Calculated properties

GaAl$_{4}$P$_{4}$As (Cm, monoclinic) by PET-OMat-S (machine-learned potential) (remark: without LO-TO splitting) → highest phonon wavenumber at q = 0 (without LO–TO splitting) 428 cm^-1
Ta$_{2}$GaB (P6$_{3}$/mmc, hexagonal) by hybrid DFT (HSE06) (remark: without LO-TO splitting) → highest phonon wavenumber at q = 0 (without LO–TO splitting) 717 cm^-1